Calculated properties

compound & space group & case & method & remark & result \\
\hline
α-quartz SiO2 & P3221 & Hf on Si's site next to Mg on Si's site & HSE06 hybrid DFT & the host may rearrange around Hf_Si–Mg_Si(0); shallow levels aren't counted & highest stable charge state 0 e \\
hexagonal GaN & - & defect pair of a fluorine-for-nitrogen substitution and a fluorine-for-nitrogen substitution ($\mathrm{F_{N}}$–$\mathrm{F_{N}}$) & HSE06 hybrid DFT & shallow levels aren't counted & highest stable charge state 4 e; most negative stable charge state 0 e \\
zinc-blende SiGe & F$\bar{4}$3m & defect pair of a phosphorus-for-germanium substitution and a germanium monovacancy ($\mathrm{P_{Ge}}$–$\mathrm{V_{Ge}}$), an ordered alloy & HSE06 hybrid DFT & P_Ge–v_Ge(+1) can rearrange into a lower defect; P_Ge–v_Ge can rearrange into a lower defect; shallow levels aren't counted & highest stable charge state 1 e \\
sphalerite (ZnS) & - & defect pair of a sodium-for-zinc substitution and a sulfur monovacancy ($\mathrm{Na_{Zn}}$–$\mathrm{V_{S}}$) & HSE06 hybrid DFT & shallow levels aren't counted & highest stable charge state 1 e; most negative stable charge state -1 e \\